Calculated properties

Compound & Symmetry & System & Theory & Remark & Result & experimental value \\
\hline
monoclinic CaRuF$_5$ & P2$_1$/c & - & r2SCAN & - & stiffness matrix element C$_{44}$ 27.5 GPa; stiffness matrix element C$_{55}$ 20.9 GPa; stiffness matrix element C$_{66}$ 67.4 GPa; stiffness matrix element C$_{15}$ 7.7 GPa; stiffness matrix element C$_{25}$ 10.8 GPa; stiffness matrix element C$_{35}$ -11.3 GPa & - \\
monoclinic Tl$_2$SnSeS & P2$_1$/m & - & r2SCAN+rVV10 shifted to the HSE06 gap & - & n (λ = 589 nm, E at 15° to a) 3.73; b-axis refractive index at 589 nm 4.10; n at 589 nm along the indicatrix axis 36° from the crystallographic c axis 4.12 & - \\
Ba6TeSe5 & C2/m & - & HSE06 & - & calculated E$_g$^dir 2.89 eV; calculated band gap with SOC 2.47 eV; calculated spin-orbit-corrected direct band-gap energy 2.70 eV & - \\
orthorhombic ScHf$_3$Rh$_4$ & Pmmm & - & r2SCAN & - & interband imaginary permittivity ε″ at 0.5 eV 47; interband imaginary permittivity ε″ at 0.75 eV 26; interband imaginary permittivity ε″ at 1 eV 16; interband imaginary permittivity ε″ at 1.25 eV 13; interband imaginary permittivity ε″ at 1.5 eV 13; interband imaginary permittivity ε″ at 2 eV 9.2 & - \\
tetragonal Nb$_2$RuAu & P4/mmm & - & r2SCAN & - & mean Bader effective charge Q$_B$ of Nb 1.00 e; mean Bader effective charge Q$_B$ of Ru -1.07 e; mean Bader effective charge Q$_B$ of Au -0.94 e & - \\
tetragonal La$_4$NiB$_{14}$ & P4/mnc & - & r2SCAN & - & La 5d PDOS per atom integrated over occupied states 2.0; occupied La 5d band centre relative to E$_F$ -3.52 eV; La 4f PDOS per atom integrated over occupied states 0.2; occupied La 4f band centre relative to E$_F$ -2.47 eV; Ni 3d PDOS per atom integrated over occupied states 8.7; occupied Ni 3d band centre relative to E$_F$ -2.58 eV & - \\
monoclinic ZnMnF$_4$ & C2/c & - & r2SCAN+U & - & electric field gradient (EFG) V$_{zz}$ at zinc nuclei -3.46 ×10²¹ V/m²; electric field gradient asymmetry η at the zinc nucleus 0.66; abs(C$_Q$) for Zn 10.2 MHz; highest-frequency Zn NQR line 2.86 MHz; electric field gradient (EFG) V$_{zz}$ at manganese nuclei 5.75 ×10²¹ V/m²; electric field gradient asymmetry η at the manganese nucleus 0.62 & - \\
orthorhombic Ba$_4$Pt$_3$Au & Pmm2 & - & r2SCAN & - & Ba 5d partial density of states at the Fermi level per eV per Ba atom 0.33; Pt 5d partial density of states at the Fermi level per eV per Pt atom 0.062; Au 5d partial density of states at the Fermi level per eV per Au atom 0.023 & - \\
monoclinic Zr$_2$TiS$_4$Se$_2$ & Cm & - & B3LYP & - & calculated E$_g$^dir 1.628 eV & - \\
trigonal Mg$_2$ZrN$_2$ & P$\bar{3}$m1 & - & HSE06 & - & lowest optical phonon frequency at Γ (imaginary shown as negative) 162.1 cm-1 & - \\
La2Ni2Al & Cmmm & - & r2SCAN & - & interband imaginary permittivity ε″ at 0.5 eV 71; interband imaginary permittivity ε″ at 0.75 eV 40; interband imaginary permittivity ε″ at 1 eV 36; interband imaginary permittivity ε″ at 1.25 eV 32; interband imaginary permittivity ε″ at 1.5 eV 27; interband imaginary permittivity ε″ at 2 eV 22 & - \\
triclinic Ag$_3$Cu$_3$P$_2$S$_8$ & P1 & $\mathrm{Mn_{Cu}}$ defect, 1a site at (0.49, 0.86, 0.75) & HSE06 & - & (1+/0) level relative to the valence band maximum 1.86 eV; (1+/0) level's depth below the conduction band minimum 0.48 eV; (0/2-) level relative to the valence band maximum 2.25 eV; (0/2-) level's depth below the conduction band minimum 0.09 eV & - \\
CoPd & P4/mmm & - & OFR2 & - & net spin moment 1.13 μB per atom & CoPd (Fm-3m): saturation moment per atom 1.16 μB (extrapolated to 0 K and infinite field, magnetic induction) \\
tetragonal PdSe & P4$_2$/mbc & $\mathrm{Pd_{i}}$ defect, under the most favorable growth conditions for the defect & r2SCAN with HSE06 band edges & further charges may be stable & energy of formation for net charge +4 with the electron chemical potential at the VBM 1.64 eV; energy of formation for net charge +3 with the electron chemical potential at the VBM 1.27 eV; energy of formation for net charge 0 with the electron chemical potential at the VBM 1.20 eV & - \\
monoclinic NbIrSe$_4$ & Cm & - & r2SCAN+rVV10 & - & Ir 5d PDOS per atom integrated over occupied states 7.6; VBM-referenced center of mass of the occupied Ir 5d partial DOS -3.32 eV; Nb 4d PDOS per atom integrated over occupied states 4.0; Se 4p PDOS per atom integrated over occupied states 4.3; VBM-referenced center of mass of the occupied Se 4p partial DOS -3.25 eV & - \\
FrTl(SO4)2 & R-3 & - & r2SCAN & - & abs(C$_Q$) for S 4.29 MHz; highest-frequency S NQR line 2.15 MHz & - \\
tetragonal RbNaCdSe$_2$ & I$\bar{4}$m2 & - & PBEsol & - & lowest optical phonon frequency at Γ (imaginary shown as negative) 43.78 cm-1 & - \\
tetragonal SrTiO$_3$ & P4mm & $\mathrm{O_{i}}$ defect, under the most favorable growth conditions for the defect & r2SCAN with HSE06 band edges & further charges may be stable; By its imaginary polar vibration the perfect crystal would distort at 0 K, and these numbers are for the undistorted form & energy of formation for net charge 0 with the electron chemical potential at the VBM 2.73 eV; energy of formation for net charge -1 with the electron chemical potential at the VBM 5.13 eV; energy of formation for net charge -2 with the electron chemical potential at the VBM 6.86 eV & - \\
zircon-type ZrSiO$_4$ & - & $\mathrm{F_{O}}$-$\mathrm{Y_{Zr}}$ pair & HSE06 & the host may rearrange around F_O–Y_Zr(-2) & total spin moment for q = -2 0 μ_B & - \\
tetragonal Nb$_3$B$_2$ & P4/mbm & Nb(3d) photoemission peak, reference: niobium, in space group 229 & r2SCAN & - & binding energy with respect to E$_F$ 202.79 eV; chemical shift of the core level 0.49 eV; initial-state contribution to the binding energy shift 0.25 eV; core-hole screening contribution to the binding energy shift 0.24 eV & - \\
tetragonal Zr$_2$CrNiIr$_2$Al$_2$ & P$\bar{4}$m2 & - & r2SCAN & - & slope of ln(magnetic moment) vs. ln(volume) 0.98; bulk modulus of elasticity 176 GPa & - \\
monoclinic Y$_2$Pt$_2$Ga & C2/c & - & r2SCAN & - & N(E$_F$) 0.57 per eV per atom & - \\
orthorhombic SrY$_5$ & Amm2 & - & r2SCAN & metallic, and in good metals electrons carry most of the heat & bulk/shear modulus ratio 1.52; longitudinal sound velocity 3.97 km s⁻¹; v$_t$ 2.35 km s⁻¹; mean sound velocity v$_m$ 2.61 km s⁻¹; Debye temperature T$_D$ 235 K; κ$_{min}$ 0.44 W/m·K & - \\
tetragonal CaRhGa & P4/nmm & - & r2SCAN & - & shortest Rh–Ga bond length 2.51 angstrom; shortest Ca–Rh bond length 3.01 angstrom & - \\
rhombohedral LaPtZn$_2$ & R3m & - & rSCAN & - & calculated energy band gap 0.00 eV & - \\
tetragonal Cs$_3$RbSe$_2$ & P$\bar{4}$m2 & - & LDA & - & hole conductivity effective mass (directional harmonic mean) 1.945 m_0; Hill-averaged shear modulus G$_H$ 4.30 GPa; isotropic Young's modulus in the Voigt–Reuss–Hill (VRH) scheme 11.93 GPa; elastic stiffness constant C$_{11}$ 23.90 GPa; elastic stiffness constant C$_{12}$ 16.63 GPa & - \\
orthorhombic Fe$_6$CoPtNi$_4$ & Amm2 & - & r2SCAN & - & net spin moment 1.88 μB per atom & - \\
amorphous Al$_2$O$_3$–P$_2$O$_5$ (74 mol% Al$_2$O$_3$, 26 mol% P$_2$O$_5$) & - & - & r2SCAN & a learned potential made the glass & static relative permittivity 6.834 & - \\
tetragonal TiNb$_2$In & P4/mmm & - & r2SCAN & - & wavelength at the reflectance minimum 410 nm; reflectance at the dip minimum 53 % & - \\
rhombohedral CaGeTe$_2$ & R$\bar{3}$m & temperature: 300, bands: hse06, carriers: electrons, doping: 19 & strained cells' levels (r2SCAN, without spin-orbit coupling) & - & deformation potential constant E$_1$ for electrons 3.3 eV & - \\
monoclinic Ti$_3$SnO$_7$ & P2$_1$/m & mobile electrons & r2SCAN+SOC & - & max. power factor/τ (T = 300 K) 10 ×10¹⁰ W/(m K² s); max. power factor/τ (T = 600 K) 20 ×10¹⁰ W/(m K² s); max. power factor/τ (T = 900 K) 23 ×10¹⁰ W/(m K² s) & - \\
tetragonal AgCu$_2$PSe$_4$ & I$\bar{4}$2m & $\mathrm{Br_{Se}}$ defect, under the most favorable growth conditions for the defect & r2SCAN with HSE06 band edges & further charges may be stable & energy of formation for net charge +1 with the electron chemical potential at the VBM 1.95 eV; energy of formation for net charge 0 with the electron chemical potential at the VBM 1.44 eV; energy of formation for net charge -1 with the electron chemical potential at the VBM 2.13 eV & - \\